Simulation summary

AgAl₅Te₈ [#111], at 300 K by r2SCAN+rVV10 → κL ∥ a (within one 100 nm grain) 2.4 W/(m·K), κL along b in a single 100 nm grain 2.4 W/(m·K), lattice thermal conductivity along the c axis within a single 100 nm grain 0.56 W/(m·K)
SrCoOSe [#186], at 600 K by r2SCAN → κL ∥ a (within one 100 nm grain) 3.4 W/(m·K), κL along b in a single 100 nm grain 3.4 W/(m·K), lattice thermal conductivity along the c axis within a single 100 nm grain 1.7 W/(m·K)
SmSnF₇ [#14], at 300 K by r2SCAN → κL ∥ a (within one 100 nm grain) 1.6 W/(m·K), κL along b in a single 100 nm grain 1.8 W/(m·K), lattice thermal conductivity along the c axis within a single 100 nm grain 1.8 W/(m·K)
Zn2SiS4 [I-42m], at 300 K by r2SCAN → κL ∥ a (within one 100 nm grain) 4.4 W/(m·K), κL along b in a single 100 nm grain 4.4 W/(m·K), lattice thermal conductivity along the c axis within a single 100 nm grain 6.4 W/(m·K)